First-principles data

| formula | symmetry | system | theory | average isomer shift relative to a ¹⁸⁹Ir source [mm/s] |
|---|---|---|---|---|
| OsOF$_{4}$ | P2$_{1}$2$_{1}$2$_{1}$ | osmium-189 Mössbauer spectra | r²SCAN+rVV10 | -0.47 |